DFT results

Rb3PdO2 (P41212), gap: HSE06, wavelength: 589, thickness: 500 by an independent-particle absorption spectrum (r²SCAN, shifted to HSE06's gap) → calculated offset of the absorption edge above E<sub>g</sub> 0.14 eV, refractive index at 589 nm 1.96, optical anisotropy Δn (589 nm) 0.179